Simulation summary

crystal	symmetry	case	functional	result
Hf3Ta2Ga3	P63/mcm	-	HISS	N(E) within ~0.4 eV of E$_{F}$ 0.337 states/eV per atom
IrGe$_{4}$	P3$_{1}$21, No. 152	point defect Ru$_{\mathrm{Ir}}$, 1 out of 6	MS0	N(E) within ~0.4 eV of E$_{F}$ 0.249 states/eV per atom
PdNi2	Immm	Pt substituting for Ni, 10% Pt	PBEsol	N(E) within ~0.4 eV of E$_{F}$ 1.486 states/eV per atom; spin polarization ratio near the Fermi energy -58.52 %; net spin magnetization integrated over the cell 8.25 μ_B; maximum spin magnetic moment on a single atom 0.761 μ_B
NiSnBiSb	Pm, No. 6	m/n superlattice, m = 1, n = 1	rSCAN	N(E) within ~0.4 eV of E$_{F}$ 0.575 states/eV per atom
Zr$_{3}$Ta$_{5}$N$_{8}$	Amm2, No. 38	at the lattice parameters of Ta$_{5}$Nb$_{3}$N$_{8}$	r²SCAN+SOC	N(E) within ~0.4 eV of E$_{F}$ 0.311 states/eV per atom
W$_{2}$Mo$_{3}$N$_{5}$	P$\bar{6}$m2, No. 187	point defect P$_{\mathrm{N}}$ (site 1 of 3), dopant: P, 20%	r2SCAN	N(E) within ~0.4 eV of E$_{F}$ 0.570 states/eV per atom
Mo$_{3}$VS$_{8}$	P$\bar{6}$m2, No. 187	(0001)-plane biaxial strain: +0.75%	vdW-DF2	N(E) within ~0.4 eV of E$_{F}$ 0.155 states/eV per atom; spin polarization ratio near the Fermi energy -25.33 %; maximum spin magnetic moment on a single atom 1.083 μ_B; energy difference ΔE with respect to the unstrained lattice 1.495 meV/atom; average in-plane stress (tensile positive) 1.532 GPa
TiCo$_{2}$NiSi$_{2}$	Pmn2$_{1}$, No. 31	-	HISS	N(E) within ~0.4 eV of E$_{F}$ 0.381 states/eV per atom